Q: What does r2SCAN+rVV10 give for the thallium silver hafnium telluride Tl2Ag2HfTe4 (space group C2/m, No. 12)?
A: The V/N is 29.1 Å³ per atom.